At the r2SCAN shifted to the HSE06 gap level, AuCsF₃ (space group No. 12) shows a computed onset above band gap of 0.01 eV, an onset of direct absorption at 10 per μm of 2.14 eV and an efficiency of an ideal solar cell 0.5 μm thick by direct absorption of 20.4 %.
According to r2SCAN, Ca2Nb2O7 (space group P-1) has a rms displacement along one axis at 0 K (Ca) of 0.050 Å, a rms displacement along one axis at 0 K (Nb) of 0.035 Å and a rms displacement along one axis at 0 K (O) of 0.062 Å.
According to PBEsol, Au₂CdGeS₄ (space group No. 38) has a volume of 22.4 Å³/atom.
According to r2SCAN+U+rVV10, Cl₈In₂Mn₃ (space group No. 12) has a highest phonon frequency of 284 cm-1, a highest longitudinal phonon frequency at gamma of 281 cm-1, a mean phonon frequency of 136 cm-1, a Debye temperature of the mean phonon frequency of 261 K, a widest phonon gap of 0 cm-1 and a zero point energy of 25.3 meV/atom.